| crystal | space group | theory | result |
|---|---|---|---|
| MnFeRuSi | F-43m | r2SCAN meta-GGA | electrons per atom (filled shells, Si 3p) 3.0; band centre from the Fermi level (filled shells, Si 3p) -4.61 eV |
| Ni5Cu | P4/mmm | r2SCAN meta-GGA | electrons per atom (filled shells, Ni 3d) 8.8; band centre from the Fermi level (filled shells, Ni 3d) -2.30 eV; electrons per atom (filled shells, Cu 3d) 9.8; band centre from the Fermi level (filled shells, Cu 3d) -3.05 eV |
| BaSnVF6 | P1 | r2SCAN+U | electrons per atom (filled shells, V 3d) 3.4; band centre from the valence band top (filled shells, V 3d) -0.84 eV; electrons per atom (filled shells, F 2p) 5.7; band centre from the valence band top (filled shells, F 2p) -6.14 eV |
| CaLa2Cu2O6 | I4/mmm | r2SCAN meta-GGA | electrons per atom (filled shells, La 5d) 1.2; band centre from the valence band top (filled shells, La 5d) -3.29 eV; electrons per atom (filled shells, La 4f) 0.2; band centre from the valence band top (filled shells, La 4f) -2.42 eV; electrons per atom (filled shells, Cu 3d) 9.2; band centre from the valence band top (filled shells, Cu 3d) -2.78 eV |
| Ba2VO4 | I4/mmm | r2SCAN+U | electrons per atom (filled shells, Ba 5p) 5.8; band centre from the valence band top (filled shells, Ba 5p) -11.98 eV; electrons per atom (filled shells, V 3d) 2.9; band centre from the valence band top (filled shells, V 3d) -3.49 eV; electrons per atom (filled shells, O 2p) 5.1; band centre from the valence band top (filled shells, O 2p) -3.13 eV |
| Zr3Rh4As4 | Pm | r2SCAN meta-GGA | electrons per atom (filled shells, Zr 4d) 3.0; band centre from the Fermi level (filled shells, Zr 4d) -2.74 eV; electrons per atom (filled shells, Rh 4d) 8.3; band centre from the Fermi level (filled shells, Rh 4d) -2.97 eV; electrons per atom (filled shells, As 4s) 1.5; band centre from the Fermi level (filled shells, As 4s) -12.10 eV |
| ordered Hg0.25Cd0.75Se | Pmn21 | r2SCAN+rVV10 | electrons per atom (filled shells, Hg 5d) 10; band centre from the valence band top (filled shells, Hg 5d) -6.29 eV; electrons per atom (filled shells, Cd 4d) 10; band centre from the valence band top (filled shells, Cd 4d) -7.98 eV; electrons per atom (filled shells, Se 4p) 5.1; band centre from the valence band top (filled shells, Se 4p) -2.12 eV |
| LaZrIn6 | P4/mmm | r2SCAN meta-GGA | electrons per atom (filled shells, La 5d) 2.5; band centre from the Fermi level (filled shells, La 5d) -2.35 eV; electrons per atom (filled shells, La 4f) 0.2; band centre from the Fermi level (filled shells, La 4f) -1.11 eV; electrons per atom (filled shells, Zr 4d) 3.2; band centre from the Fermi level (filled shells, Zr 4d) -1.99 eV |
| La3Mg2Sn4 | C2/m | r2SCAN meta-GGA | electrons per atom (filled shells, Sn 5p) 3.2; band centre from the Fermi level (filled shells, Sn 5p) -2.28 eV |
| Y3Cu4Zn2 | Amm2 | r2SCAN meta-GGA | electrons per atom (filled shells, Y 4d) 2.4; band centre from the Fermi level (filled shells, Y 4d) -2.07 eV; electrons per atom (filled shells, Cu 3d) 9.7; band centre from the Fermi level (filled shells, Cu 3d) -3.27 eV; electrons per atom (filled shells, Zn 3d) 10; band centre from the Fermi level (filled shells, Zn 3d) -7.22 eV |
| La8MgZn2 | C2/m | r2SCAN meta-GGA | electrons per atom (filled shells, La 5d) 2.4; band centre from the Fermi level (filled shells, La 5d) -1.03 eV; electrons per atom (filled shells, La 4f) 0.1; band centre from the Fermi level (filled shells, La 4f) -0.68 eV; electrons per atom (filled shells, Zn 3d) 9.9; band centre from the Fermi level (filled shells, Zn 3d) -7.14 eV |
| Y2Pd4CuGa3 | P-4m2 | r2SCAN meta-GGA | electrons per atom (filled shells, Ga 4s) 1.2; band centre from the Fermi level (filled shells, Ga 4s) -6.85 eV; electrons per atom (filled shells, Ga 4p) 2.3; band centre from the Fermi level (filled shells, Ga 4p) -3.07 eV |
| C16H13ClFN3O2S | P-1 | r2SCAN+rVV10 | electrons per atom (filled shells, C 2p) 2.7; band centre from the valence band top (filled shells, C 2p) -5.27 eV; electrons per atom (filled shells, H 1s) 0.7; band centre from the valence band top (filled shells, H 1s) -5.97 eV; electrons per atom (filled shells, O 2p) 4.8; band centre from the valence band top (filled shells, O 2p) -4.39 eV |
| AgTi2(AsO4)3 | R-3c | r2SCAN meta-GGA | electrons per atom (filled shells, As 4p) 1.1; band centre from the valence band top (filled shells, As 4p) -5.79 eV; electrons per atom (filled shells, O 2p) 5.0; band centre from the valence band top (filled shells, O 2p) -3.44 eV |
| Cu4SnSb | F-43m | r2SCAN meta-GGA | electrons per atom (filled shells, Cu 3d) 9.8; band centre from the Fermi level (filled shells, Cu 3d) -3.22 eV; electrons per atom (filled shells, Sn 5s) 1.7; band centre from the Fermi level (filled shells, Sn 5s) -6.97 eV; electrons per atom (filled shells, Sn 5p) 2.8; band centre from the Fermi level (filled shells, Sn 5p) -4.34 eV |
| MgCdSnF6 | P312 | r2SCAN meta-GGA | electrons per atom (filled shells, Cd 4d) 9.9; band centre from the valence band top (filled shells, Cd 4d) -6.84 eV; electrons per atom (filled shells, Sn 5s) 1.9; band centre from the valence band top (filled shells, Sn 5s) -3.08 eV; electrons per atom (filled shells, Sn 5p) 0.6; band centre from the valence band top (filled shells, Sn 5p) -4.54 eV |
| Y2CoF8 | C2/m | r2SCAN+U | electrons per atom (filled shells, Y 4d) 0.9; band centre from the valence band top (filled shells, Y 4d) -4.96 eV; electrons per atom (filled shells, Co 3d) 7.1; band centre from the valence band top (filled shells, Co 3d) -2.15 eV; electrons per atom (filled shells, F 2p) 5.6; band centre from the valence band top (filled shells, F 2p) -4.22 eV |
| Zr4Ta2Al3C3 | C2/c | r2SCAN meta-GGA | electrons per atom (filled shells, C 2p) 3.2; band centre from the Fermi level (filled shells, C 2p) -3.77 eV |
| Y2AuSn | Amm2 | r2SCAN meta-GGA | electrons per atom (filled shells, Y 4d) 2.0; band centre from the Fermi level (filled shells, Y 4d) -2.17 eV; electrons per atom (filled shells, Au 5d) 9.5; band centre from the Fermi level (filled shells, Au 5d) -5.00 eV; electrons per atom (filled shells, Sn 5s) 1.4; band centre from the Fermi level (filled shells, Sn 5s) -7.64 eV |
| Ca8CuAu2 | Cm | r2SCAN meta-GGA | electrons per atom (filled shells, Cu 3d) 9.9; band centre from the Fermi level (filled shells, Cu 3d) -2.83 eV; electrons per atom (filled shells, Au 5d) 9.8; band centre from the Fermi level (filled shells, Au 5d) -4.88 eV |
| monophosphate tungsten bronze W7O17(PO4)2 | - | r2SCAN+U | electrons per atom (filled shells, W 5d) 3.0; band centre from the Fermi level (filled shells, W 5d) -6.50 eV; electrons per atom (filled shells, P 3p) 1.0; band centre from the Fermi level (filled shells, P 3p) -7.56 eV; electrons per atom (filled shells, O 2p) 4.9; band centre from the Fermi level (filled shells, O 2p) -5.09 eV |
| GdNiB5O10 | P21/c | r2SCAN+U | electrons per atom (filled shells, Gd 5d) 1.1; band centre from the valence band top (filled shells, Gd 5d) -3.10 eV; electrons per atom (filled shells, Gd 4f) 7.1; band centre from the valence band top (filled shells, Gd 4f) -2.44 eV; electrons per atom (filled shells, Ni 3d) 8.2; band centre from the valence band top (filled shells, Ni 3d) -2.44 eV |
| TiPd9Sb2 | P4/mmm | r2SCAN meta-GGA | electrons per atom (filled shells, Sb 5p) 3.1; band centre from the Fermi level (filled shells, Sb 5p) -4.91 eV |
| demicheleite-(I) (BiSI) | - | r2SCAN+rVV10 | electrons per atom (filled shells, Bi 6s) 1.9; band centre from the valence band top (filled shells, Bi 6s) -9.88 eV; electrons per atom (filled shells, Bi 6p) 2.2; electrons per atom (filled shells, S 3p) 4.6; band centre from the valence band top (filled shells, S 3p) -2.07 eV; electrons per atom (filled shells, I 5p) 5.3 |